Calculated properties

formula	space group	theory	lattice vibrational free energy at 50 K [meV/atom]	lattice vibrational free energy at 100 K [meV/atom]	lattice vibrational free energy at 200 K [meV/atom]	lattice vibrational free energy at 298 K [meV/atom]	lattice vibrational free energy at 600 K [meV/atom]	lattice vibrational free energy at 1000 K [meV/atom]
ZnSr3ON2	P4/mmm, no. 123	r2SCAN	44	41	26	2	-114	-326
C12H8CdN10S2	Aea2, no. 41	r²SCAN+rVV10	176	174	166	154	96	-22
GaNi2Ti2Sb	I-42d, no. 122	r2SCAN	38	36	22	-1	-116	-328
pyrochlore yttrium pyrogermanate	-	r2SCAN	72	71	64	50	-27	-184